Calculated properties

At the r2SCAN+rVV10 level, a 2D form of niobium molybdenum selenide (NbMoSe4) (Cm, no. 8) (1-layer) (remark: doubtful: it includes the strain energy of another functional's geometry) shows a formation enthalpy of -0.76 eV/atom.
At the r2SCAN level, intermetallic Mo3Ti (Pm-3n, no. 223) shows an average volume per atom of 15.8 Å^3/atom.